DFT results

At the DFT-r2SCAN level, BaHfS3 in P4/mbm shows a theoretical band-gap energy of 1.16 eV.
According to HSE06 + SOC, electrons in Ca3Sn2O7 in Cmcm has a S (300 K, doping 1e+18 cm⁻³) of -382 uV/K, a S (300 K, doping 1e+19 cm⁻³) of -194 uV/K and a S (300 K, doping 1e+20 cm⁻³) of -59 uV/K.
At the r2SCAN+U shifted to the HSE06 gap level, La4FeGa3O12 in P-1 shows a photon energy at which the direct absorption coefficient reaches 1 μm⁻¹ of 4.03 eV, a theoretical offset of the absorption onset above the band gap of 0.24 eV, a photon energy at which the direct absorption coefficient reaches 10 μm⁻¹ of 4.64 eV, a direct absorption coefficient at 589 nm of 0.00 per μm and a limiting efficiency of a 0.5-micrometre-thick solar cell based on the direct absorption spectrum of 0.0 %.
According to HSE06 + SOC, Si/Si0.5625Ge0.4375 on Si0.75Ge0.25(001) has an E_c(Si0.5625Ge0.4375) - E_c(Si) of 0.307 eV, an E_v(Si) - E_v(Si0.5625Ge0.4375) of -0.333 eV, a theoretical band gap E_g of Si of 0.961 eV and a theoretical band gap E_g of Si0.5625Ge0.4375 of 0.936 eV.
According to DFT-r2SCAN, CsCl-type CaHg has a C11 of 62.1 GPa, a C12 of 32.1 GPa and a C44 of 30.7 GPa.
At the DFT-HSE06 level, C6H20CuNiO16 in P-1 shows a maximum absolute local magnetic moment on Ni (atomic-sphere integration) of 1.75 μB and a maximum absolute local magnetic moment on Cu (atomic-sphere integration) of 0.78 μB.
At the DFT-r2SCAN level, Y3PdGe3 in C2/m shows an average QTAIM charge of Y of 1.60 e, an average QTAIM charge of Pd of -0.97 e and an average QTAIM charge of Ge of -1.28 e.
According to vdW-DF-cx, In4NAs3 in Pmm2 has a volume per atom of 25.2 Å3/atom.
According to DFT-r2SCAN, In3Ga in P4/mmm has a theoretical density of 7.08 g/cm³, an energy of cohesion of 2.45 eV per atom and a density of states at the Fermi energy of 0.389 per eV per atom.
According to revPBE, beryllium aluminium silicate (Be3Al2Si6O18) in P6/mcc has a clamped-ion dielectric permittivity ε(∞) of 2.53.
At the DFT-r2SCAN level, double perovskite barium lutetium tantalate shows a shear modulus G of 97 GPa and an elastic modulus of 241 GPa.
At the DFT-r2SCAN level, La2Mg3Pd2 in C2/m shows a real permittivity ε′ at 633 nm of -8.1 and an imaginary relative permittivity (2nk) at 633 nm of 19.